Compound	Symmetry	System	Method	Remark	Result
YSbS3	P21/m	F on S's site, site 2e at 0.81 0.25 0.97	r2SCAN+rVV10 with HSE06 band edges	-	ε(+/−) − E$_v$ 1.03 eV; E$_c$ − ε(+/−) 0.35 eV
Ba4In2Te2Se5	P4/mbm	interstitial H	r2SCAN+rVV10 with HSE06 band edges	-	ε(+/−) − E$_v$ 1.84 eV; E$_c$ − ε(+/−) 0.82 eV
Ba2 Ge2 Mg1 O7	No. 113	Sb-on-Ge substitution	HSE06	-	ε(+/0) − E$_v$ 3.52 eV; E$_c$ − ε(+/0) 2.00 eV; ε(0/−) − E$_v$ 3.97 eV; E$_c$ − ε(0/−) 1.55 eV
α-quartz silicon dioxide	-	Cr-on-Si substitution	HSE06	-	ε(+/0) − E$_v$ 1.55 eV; E$_c$ − ε(+/0) 6.26 eV; ε(0/−) − E$_v$ 4.63 eV; E$_c$ − ε(0/−) 3.18 eV; ε(−/2−) − E$_v$ 7.29 eV; E$_c$ − ε(−/2−) 0.52 eV
Ba2Zr7O16	R-3	Ba on Zr's site, site 18f at 0.0 0.37 0.88	r2SCAN with HSE06 band edges	further charges may be stable	ε(0/−) − E$_v$ 1.46 eV; E$_c$ − ε(0/−) 3.97 eV; ε(−/2−) − E$_v$ 1.58 eV; E$_c$ − ε(−/2−) 3.85 eV
Al7 B1 N8	No. 8	N-site vacancy, Wyckoff site 2a, x = 0.42, y = 0, z = 0.67	DD-RSH-CAM	-	ε(3+/2+) − E$_v$ 1.42 eV; E$_c$ − ε(3+/2+) 4.55 eV; ε(2+/+) − E$_v$ 1.69 eV; E$_c$ − ε(2+/+) 4.27 eV; ε(+/0) − E$_v$ 4.77 eV; E$_c$ − ε(+/0) 1.19 eV
antifluorite magnesium germanide	No. 225	Sc-on-Mg substitution	HSE06	-	ε(+/0) − E$_v$ 0.51 eV; E$_c$ − ε(+/0) 0.00 eV
Al1 P3 Si1	No. 62	S-on-P substitution, 4c position, (x, y, z) = (0.11, 0.25, 0.09)	DD-RSH-CAM	-	ε(+/0) − E$_v$ 0.77 eV; E$_c$ − ε(+/0) 0.01 eV